Simulation summary

rhombohedral copper scandium oxide
functional: HSE
conventional cell volume (hexagonal axes): 153.4 Å³
number of formula units Z: 3

MgCo3B2 (space group P6422)
functional: r²SCAN
conventional cell volume: 176.9 Å³
number of atoms in the cell: 18

orthorhombic Co₃Ir (space group Imm2)
functional: MACE-MPA-0 (machine-learned potential)
conventional cell volume (Z = 2): 95.76 Å³

triclinic C₇H₇BrN₂S (space group P-1)
functional: HSE06+D3
conventional cell volume (36 atoms): 431.7 Å³

monoclinic Ce₄Ge₅Si₂ (space group P2/m)
functional: r²SCAN
conventional cell volume (Z = 1): 247.9 Å³

trigonal Y₂CH₂ (space group P-3m1)
functional: r2SCAN+rVV10
conventional cell volume: 69.35 Å³
number of atoms in the cell: 5

trigonal SrMg₂As₂ (space group P-3m1)
functional: GGA-PBE
conventional cell volume: 129.0 Å³
number of formula units Z: 1
volume per atom: 25.80 Å³

NaCl-type mercuric oxide
functional: PET-OMAD-S (machine-learned potential)
conventional cell volume: 112.6 Å³
number of formula units Z: 4

Rb2BaHg2F4 (space group Cmmm)
functional: r2SCAN+rVV10
conventional cell volume: 907.6 Å³
number of formula units Z: 4

monoclinic HfTi₃Mo₂C₄N₂ (space group C2)
functional: MACE-MPA-0 (machine-learned potential)
conventional cell volume: 251.1 Å³
number of formula units Z: 2
volume per atom: 10.46 Å³

orthorhombic LaYSeS₂ (space group Cmc2₁)
functional: r2SCAN+rVV10
conventional cell volume (20 atoms): 504.6 Å³

tetragonal NbSiC₂ (space group P-4m2)
functional: r²SCAN
conventional cell volume (4 atoms): 49.48 Å³
volume per atom: 12.37 Å³

tetragonal RuPt (space group P4/mmm)
functional: DFT-LDA
conventional cell volume (Z = 1): 27.71 Å³

orthorhombic CaGa₂Se₂Te₂ (space group Cccm)
functional: GGA-PBEsol
conventional cell volume (28 atoms): 770.6 Å³

CaMg6In2 (space group P4/mmm)
functional: HSE
conventional cell volume: 227.8 Å³
number of formula units Z: 1

tetragonal Rb₂KPdCl₂F₄ (space group I4/m)
functional: GGA-PBEsol
conventional cell volume: 438.9 Å³
number of atoms in the cell: 20